Be3TeSe2 [Cc], temperature: 300 by Boltzmann equation in r2SCAN+rVV10 → isotropic average of the lattice thermal conductivity tensor at room temperature (Boltzmann transport, r2SCAN meta-GGA) 41.88 W m-1 K-1, smallest principal value of the lattice thermal conductivity tensor at room temperature from r²SCAN with van der Waals interactions 38.7 W m-1 K-1, r2SCAN Boltzmann-transport lattice thermal conductivity anisotropy (highest/lowest direction) at room temperature 1.15, ⟨Γ/ω⟩ (phonon BTE, r2SCAN, 300 K) 0.24 %, coherence fraction κC/(κP + κC) at room temperature from r2SCAN BTE calculations 0.36 %
AgCu7P16 [P1], temperature: 300 by Boltzmann equation in r2SCAN → isotropic average of the lattice thermal conductivity tensor at room temperature (Boltzmann transport, r2SCAN meta-GGA) 0.72 W m-1 K-1, smallest principal value of the lattice thermal conductivity tensor at room temperature from the Boltzmann transport equation with r²SCAN 0.59 W m-1 K-1, r2SCAN Boltzmann-transport lattice thermal conductivity anisotropy (highest/lowest direction) at room temperature 1.58, ⟨Γ/ω⟩ (phonon BTE, r2SCAN, 300 K) 5.00 %, coherence fraction κC/(κP + κC) at room temperature from r2SCAN BTE calculations 37.00 %
Ga4GeSb2Se [I-42m] by Boltzmann equation in r2SCAN → isotropic average of the lattice thermal conductivity tensor at room temperature (Boltzmann transport, r2SCAN meta-GGA) 8.86 W m-1 K-1, smallest principal value of the lattice thermal conductivity tensor at room temperature from the Boltzmann transport equation with r²SCAN 8.30 W m-1 K-1, r2SCAN Boltzmann-transport lattice thermal conductivity anisotropy (highest/lowest direction) at room temperature 1.10, ⟨Γ/ω⟩ (phonon BTE, r2SCAN, 300 K) 0.89 %, coherence fraction κC/(κP + κC) at room temperature from r2SCAN BTE calculations 1.24 %
Bi4Au3La3 [I-43d], temperature: 300 by Boltzmann equation in r2SCAN → isotropic average of the lattice thermal conductivity tensor at room temperature (Boltzmann transport, r2SCAN meta-GGA) 1.32 W m-1 K-1, smallest principal value of the lattice thermal conductivity tensor at room temperature from the Boltzmann transport equation with r²SCAN 1.32 W m-1 K-1, r2SCAN Boltzmann-transport lattice thermal conductivity anisotropy (highest/lowest direction) at room temperature 1.00, ⟨Γ/ω⟩ (phonon BTE, r2SCAN, 300 K) 1.65 %, coherence fraction κC/(κP + κC) at room temperature from r2SCAN BTE calculations 9.31 %
Te3S [P3_121], temperature: 300 by Boltzmann equation in r2SCAN+rVV10 → isotropic average of the lattice thermal conductivity tensor at room temperature (Boltzmann transport, r2SCAN meta-GGA) 1.10 W m-1 K-1, smallest principal value of the lattice thermal conductivity tensor at room temperature from the Boltzmann transport equation with r²SCAN 0.84 W m-1 K-1, r2SCAN Boltzmann-transport lattice thermal conductivity anisotropy (highest/lowest direction) at room temperature 1.95, ⟨Γ/ω⟩ (phonon BTE, r2SCAN, 300 K) 2.23 %, coherence fraction κC/(κP + κC) at room temperature from r2SCAN BTE calculations 10.25 %
Zn4TeSe3 [I-42m], temperature: 300 by Boltzmann equation in r2SCAN → isotropic average of the lattice thermal conductivity tensor at room temperature (Boltzmann transport, r2SCAN meta-GGA) 12.66 W m-1 K-1, smallest principal value of the lattice thermal conductivity tensor at room temperature from the Boltzmann transport equation with r²SCAN 12.52 W m-1 K-1, r2SCAN Boltzmann-transport lattice thermal conductivity anisotropy (highest/lowest direction) at room temperature 1.02, mean relative phonon linewidth at room temperature (r2SCAN) 1.0 %, coherence fraction κC/(κP + κC) at room temperature from r2SCAN BTE calculations 1.25 %
ZnMg4SeS4 [R3m], temperature: 300, grain: 20 by Boltzmann equation in r2SCAN → isotropic average of the lattice thermal conductivity tensor at room temperature (Boltzmann transport, r2SCAN meta-GGA) 15.85 W m-1 K-1, smallest principal value of the lattice thermal conductivity tensor at room temperature from the Boltzmann transport equation with r²SCAN 7.05 W m-1 K-1, r2SCAN Boltzmann-transport lattice thermal conductivity anisotropy (highest/lowest direction) at room temperature 2.87, ⟨Γ/ω⟩ (phonon BTE, r2SCAN, 300 K) 0.76 %, coherence fraction κC/(κP + κC) at room temperature from r2SCAN BTE calculations 1.04 %, direction-averaged κL (r2SCAN, 300 K, 20 nm grains) 5.1 W m-1 K-1
AgHg2AlTe4 [I-42m], temperature: 300 by Boltzmann equation in r2SCAN+rVV10 → isotropic average of the lattice thermal conductivity tensor at room temperature (Boltzmann transport, r2SCAN meta-GGA) 0.56 W m-1 K-1, smallest principal value of the lattice thermal conductivity tensor at room temperature from the Boltzmann transport equation with r²SCAN 0.43 W m-1 K-1, r2SCAN Boltzmann-transport lattice thermal conductivity anisotropy (highest/lowest direction) at room temperature 1.46, ⟨Γ/ω⟩ (phonon BTE, r2SCAN, 300 K) 7.41 %, coherence fraction κC/(κP + κC) at room temperature from r2SCAN BTE calculations 17.14 %
chalcopyrite copper aluminum diselenide, temperature: 300 by Boltzmann equation in r2SCAN → isotropic average of the lattice thermal conductivity tensor at room temperature (Boltzmann transport, r2SCAN meta-GGA) 5.73 W m-1 K-1, lattice thermal conductivity along the least conductive direction at room temperature (r2SCAN) 5.54 W m-1 K-1, r2SCAN Boltzmann-transport lattice thermal conductivity anisotropy (highest/lowest direction) at room temperature 1.10, ⟨Γ/ω⟩ (phonon BTE, r2SCAN, 300 K) 1.75 %, coherence fraction κC/(κP + κC) at room temperature from r2SCAN BTE calculations 1.96 %
Y2CaO4 [Pnma], temperature: 300 by Boltzmann equation in r2SCAN → isotropic average of the lattice thermal conductivity tensor at room temperature (Boltzmann transport, r2SCAN meta-GGA) 3.10 W m-1 K-1, smallest principal value of the lattice thermal conductivity tensor at room temperature from the Boltzmann transport equation with r²SCAN 2.18 W m-1 K-1, r2SCAN Boltzmann-transport lattice thermal conductivity anisotropy (highest/lowest direction) at room temperature 2.15, mean relative phonon linewidth at room temperature (r2SCAN) 3.7 %, coherence fraction κC/(κP + κC) at room temperature from r2SCAN BTE calculations 19.25 %